Calculated properties

r2SCAN+rVV10 with HSE06 band edges gives Hg vacancy in HgCd2SeS2 (Cmc21) (remark: further charges may be stable) an unpaired electron count at charge +2 of 0.00, an unpaired electron count at charge -1 of 1 and an unpaired electron count at charge -2 of 0.00.
DFT-r2SCAN predicts that La3ZnAlS7 (P63) has an average partial charge on lanthanum by Bader partitioning of 1.97 e, an average partial charge on zinc by Bader partitioning of 0.78 e, an average partial charge on aluminum by Bader partitioning of 2.35 e and an average partial charge on sulfur by Bader partitioning of -1.29 e.